Calculated properties

Compound & Symmetry & Case & Functional & Result \\
\hline
NaMnInF6 & P42nm, no. 102 & - & HSE06 hybrid DFT & theoretical direct band gap 4.22 eV \\
NbVI6 & P-31m, no. 162 & +1.5% strain applied along the [11-20] axis & r2SCAN+D3(BJ) & volume 36 Å³ per atom \\